First-principles data

Compound, Symmetry, System, Method, Result
Hg₂GeSe₄, #82, CB electrons, HSE06 + spin-orbit coupling, thermopower S with 1e+18 carriers/cm³ at room temperature -222 μV/K; thermopower S with 1e+19 carriers/cm³ at room temperature -76 μV/K; thermopower S with 1e+20 carriers/cm³ at room temperature -22 μV/K
chalcopyrite ZnSnP₂, -, CB electrons, HSE06 + spin-orbit coupling, thermopower S with 1e+18 carriers/cm³ at room temperature -222 μV/K; thermopower S with 1e+19 carriers/cm³ at room temperature -96 μV/K; thermopower S with 1e+20 carriers/cm³ at room temperature -109 μV/K; thermopower S with 1e+21 carriers/cm³ at room temperature -53 μV/K
MgAl₂Cl₈, #15, CB electrons, HSE06 + spin-orbit coupling, thermopower S with 1e+18 carriers/cm³ at room temperature -392 μV/K; thermopower S with 1e+19 carriers/cm³ at room temperature -202 μV/K; thermopower S with 1e+20 carriers/cm³ at room temperature -63 μV/K
Ba₂La₂O₅, #62, holes, r²SCAN + spin-orbit coupling, thermopower S with 1e+18 carriers/cm³ at room temperature 656 μV/K; thermopower S with 1e+19 carriers/cm³ at room temperature 459 μV/K; thermopower S with 1e+20 carriers/cm³ at room temperature 275 μV/K; thermopower S with 1e+21 carriers/cm³ at room temperature 126 μV/K